* Mg3B4H2 (P-3m1): vdW-DF3-opt2 formation energy -0.11 eV/atom
* HfTi2Ni (P4/mmm): r²SCAN plasma frequency 3.55 eV, rms Fermi velocity 2.88 ×10⁵ m/s, resistivity times mean free path 12.1 ×10⁻¹⁶ Ω m², lowest plasma frequency 3.14 eV, highest plasma frequency 3.74 eV, resistivity times mean free path along best axis 11.6 ×10⁻¹⁶ Ω m²